First-principles data

Q: What does r²SCAN give for Sc4PdPt5 [C2/m]?
A: The states at the Fermi level per eV per atom of its element (Sc 3d) is 0.63, the states at the Fermi level per eV per atom of its element (Pd 4d) is 0.27 and the states at the Fermi level per eV per atom of its element (Pt 5d) is 0.16.

Q: What does r²SCAN give for BaMg6Cd2 [P4/mmm]?
A: The states at the Fermi level per eV per atom of its element (Ba 5d) is 1.03 and the states at the Fermi level per eV per atom of its element (Cd 4d) is 0.006.

Q: What does r²SCAN give for La5YN5 [C2/m]?
A: The states at the Fermi level per eV per atom of its element (La 5d) is 0.48, the states at the Fermi level per eV per atom of its element (La 4f) is 0.055, the states at the Fermi level per eV per atom of its element (Y 4d) is 0.24 and the states at the Fermi level per eV per atom of its element (N 2p) is 0.060.

Task: estimate the r²SCAN result for MoFe14Ge [Cmmm].
Answer: states at the Fermi level per eV per atom of its element (Mo 4d) 1.00, states at the Fermi level per eV per atom of its element (Fe 3d) 0.54, states at the Fermi level per eV per atom of its element (Ge 4s) 0.064 and states at the Fermi level per eV per atom of its element (Ge 4p) 0.15

Task: estimate the r²SCAN result for TiMo2AlC2 MAX phase.
Answer: states at the Fermi level per eV per atom of its element (Ti 3d) 0.27, states at the Fermi level per eV per atom of its element (Mo 4d) 1.10, states at the Fermi level per eV per atom of its element (Al 3p) 0.14 and states at the Fermi level per eV per atom of its element (C 2p) 0.085

Q: What does r²SCAN give for U3Ga5 [Cmcm]?
A: The states at the Fermi level per eV per atom of its element (U 6d) is 0.40, the states at the Fermi level per eV per atom of its element (U 5f) is 1.02, the states at the Fermi level per eV per atom of its element (Ga 4s) is 0.016 and the states at the Fermi level per eV per atom of its element (Ga 4p) is 0.19.

Q: What does r²SCAN give for MnCoRhZn [F-43m]?
A: The states at the Fermi level per eV per atom of its element (Mn 3d) is 0.29, the states at the Fermi level per eV per atom of its element (Co 3d) is 0.47, the states at the Fermi level per eV per atom of its element (Rh 4d) is 0.28 and the states at the Fermi level per eV per atom of its element (Zn 3d) is 0.013.

Task: estimate the r²SCAN result for MnPt6Au [P4/mmm].
Answer: states at the Fermi level per eV per atom of its element (Mn 3d) 0.18, states at the Fermi level per eV per atom of its element (Pt 5d) 0.91 and states at the Fermi level per eV per atom of its element (Au 5d) 0.20